DFT results

tetragonal Ga₂AlBN₄ (space group P4̄2m, no. 111)
functional: DFT (PBE)
mean electron effective mass: 0.29 electron masses

BAs, doped with 10^19.51 cm⁻³ Be, grown at 800 °C with anion share 1 and 10^0 bar of hydrogen
functional: VASP (PBEsol with hybrid band edges)
log10 of the holes per cm³: 19.51
log10 of the compensating charge per cm³: 12.44
supersaturation: 0.244 eV